Fe₂SbS₃ in Pm
functional: r2SCAN meta-GGA
conventional cell volume: 96.00 Å³
number of formula units Z: 1
volume per atom: 16.00 Å³

Pt₂GeSn in Pmmn
functional: PET-OMat-S (machine-learned potential)
volume of the unit cell: 153.7 Å³
number of formula units Z: 2